Computed values

lithium copper germanide (Li2CuGe) (F-43m, No. 216); rVV10; cell volume V (Z = 4) 219.0 Å³; volume per atom 13.69 Å³
α-mercuric iodide; PBEsol+D3(BJ); cell volume V (6 atoms) 222.9 Å³
SnCF8 (P-42m, No. 111); r2SCAN+rVV10; cell volume V 156.3 Å³; number of formula units Z 1
YSn2 (I41/amd); DFT (PBEsol); cell volume V (12 atoms) 331.9 Å³
Cu8Al intermetallic (I4/mmm, No. 139); r2SCAN meta-GGA; cell volume V (18 atoms) 211.0 Å³
ordered Hf0.75Ti0.25O2 (I-42m, No. 121); DFT (PBE); cell volume V 265.2 Å³; number of atoms in the cell 24
Au2GeMoO6 (C222_1, No. 20); r2SCAN meta-GGA; cell volume V (Z = 16) 2230 Å³
GeHfO4 (Cmmm); DFT (PBE); cell volume V (12 atoms) 136.4 Å³; volume per atom 11.37 Å³
α-PbO2-type tin dioxide; DFT (PBE); cell volume V (Z = 4) 148.0 Å³
Nd11Ni4In9 intermetallic (Cmmm, No. 65); DFT (PBE); cell volume V 1247 Å³; number of formula units Z 2
InAlP2 (P3m1); PET-OMAD-S (machine-learned potential); cell volume V (4 atoms) 91.33 Å³
Sc3AgGa2 intermetallic (P-3m1, No. 164); r2SCAN meta-GGA; cell volume V (12 atoms) 230.2 Å³; volume per atom 19.18 Å³
NiBi3 intermetallic (Im-3, No. 204); r2SCAN+rVV10; cell volume V 865.9 Å³; number of atoms in the cell 32
BaZn4SiP2 (P4/mmm, No. 123); r2SCAN meta-GGA; cell volume V 156.5 Å³; number of formula units Z 1
CaB3Te (I4/mmm); r2SCAN+rVV10; cell volume V (Z = 4) 341.2 Å³
LiAlSiI4Br4 (P2_13, No. 198); r2SCAN meta-GGA; cell volume V (44 atoms) 1662 Å³
rubidium tantalum niobium oxide (Rb3TaNb2O9) (Cm, No. 8); DFT (PBEsol); cell volume V 398.9 Å³; number of atoms in the cell 30; volume per atom 13.30 Å³
Nb3C2 (Fddd); r2SCAN meta-GGA; cell volume V (80 atoms) 1050 Å³; volume per atom 13.13 Å³
Au (Im-3m); DFT (PBE); cell volume V 35.89 Å³; number of atoms in the cell 2
potassium sodium phosphide (KNa2P) (Fm-3m, No. 225); HSE06 hybrid DFT; cell volume V 373.8 Å³; number of formula units Z 4
strontium metatantalate (Pbam, No. 55); r2SCAN meta-GGA; cell volume V 240.5 Å³; number of atoms in the cell 18
zincblende gallium antimonide; PET-MAD-S 1.6 (machine-learned potential); cell volume V 231.3 Å³; number of formula units Z 4
Ta4Mn intermetallic (I4/m, No. 87); HSE06 hybrid DFT; cell volume V (10 atoms) 166.5 Å³
Pt2Ni3Sn4 intermetallic (P3m1, No. 156); r2SCAN meta-GGA; cell volume V 156.9 Å³; number of formula units Z 1
La8Ni4Br7 (C2/m); r2SCAN meta-GGA; cell volume V (Z = 2) 1054 Å³
CsCl-type TbCd; r2SCAN meta-GGA; cell volume V 52.22 Å³; number of formula units Z 1
In6As2Se3S (C2, No. 5); DFT (PBEsol); cell volume V 556.1 Å³; number of formula units Z 2
Ti3Co2Ir3 intermetallic (P-62m, No. 189); PET-OMat-S (machine-learned potential); cell volume V (8 atoms) 112.2 Å³
thallium cerium chloride (Tl2CeCl6) (Fm-3m, No. 225); r2SCAN meta-GGA; cell volume V 1091 Å³; number of atoms in the cell 36; volume per atom 30.31 Å³
Sn6GeSi3 (R3m, No. 160); PET-OMAD-S (machine-learned potential); cell volume V (hexagonal axes) 858.9 Å³; number of formula units Z 3; volume per atom 28.63 Å³
LaSH (P6_3/mmc, No. 194); HSE06 hybrid DFT; cell volume V (Z = 2) 107.6 Å³
Ca5PdAg4 intermetallic (P4/mmm, No. 123); r2SCAN meta-GGA; cell volume V (Z = 1) 242.4 Å³